SevenNet-0 (machine-learned potential) gives orthorhombic lithium gallium disulfide (LiGaS₂) (space group Pna2₁, No. 33) a conventional cell volume (Z = 4) of 329.1 Å³.
r2SCAN+rVV10 gives hexagonal perovskite rubidium magnesium hydride (space group P6₃/mmc, No. 194) a conventional cell volume (Z = 6) of 421.8 Å³.
r2SCAN+D3(BJ)-ATM predicts that tetragonal AlBAs₂ (space group P-4m2, No. 115) has a conventional cell volume of 142.9 Å³ and a number of atoms in the cell of 8.
rVV10 predicts that hexagonal In₂MoS₂ (space group P6₃/mmc, No. 194) has a conventional cell volume (10 atoms) of 229.2 Å³.
r²SCAN predicts that TaRu2Zn (space group Fm-3m) has a conventional cell volume of 231.7 Å³, a number of atoms in the cell of 16 and a volume per atom of 14.48 Å³.
EAM (force field) predicts that AgCu2Al3 (space group P2/m) (remark: doubtful: it relaxed to a cell whose proportions differ from the given one's by over 8%) has a conventional cell volume of 91.87 Å³ and a number of formula units Z of 1.
r²SCAN gives triclinic CaNb₂S₆ (space group P-1, No. 2) a conventional cell volume of 1711 Å³ and a number of atoms in the cell of 72.
r²SCAN gives orthorhombic Rh₅AgSn₂ (space group Pbam, No. 55) a conventional cell volume of 248.8 Å³, a number of formula units Z of 2 and a volume per atom of 15.55 Å³.
r²SCAN predicts that rhombohedral Y₄Pt₃Ag (space group R-3m, No. 166) has a conventional cell volume (hexagonal axes, Z = 3) of 520.8 Å³.
revTPSS predicts that wurtzite aluminium nitride has a conventional cell volume (4 atoms) of 42.03 Å³.
PET-OMat-S (machine-learned potential) predicts that rhombohedral ordered Hg₀.₅Mg₀.₅S (space group R3m, No. 160) has a conventional cell volume (hexagonal axes) of 299.3 Å³, a number of atoms in the cell of 12 and a volume per atom of 24.94 Å³.
r2SCAN+rVV10 predicts that orthorhombic Hg₃Te₂S (space group Cmc2₁, No. 36) has a conventional cell volume (Z = 4) of 753.6 Å³ and a volume per atom of 31.40 Å³.
HSE predicts that PbSe (space group F-43m) has a conventional cell volume (8 atoms) of 322.3 Å³.
MACE-MPA-0 (machine-learned potential) gives hexagonal YInS₂ (space group P6₃/mmc, No. 194) a conventional cell volume (Z = 2) of 209.5 Å³.
r2SCAN+D4 predicts that orthorhombic Cs₂AgF₄ (space group Cmce, No. 64) has a conventional cell volume of 589.1 Å³ and a number of formula units Z of 4.
HSE gives monoclinic Cd₂Sn₂As₂BiSb (space group C2, No. 5) a conventional cell volume of 514.8 Å³ and a number of formula units Z of 2.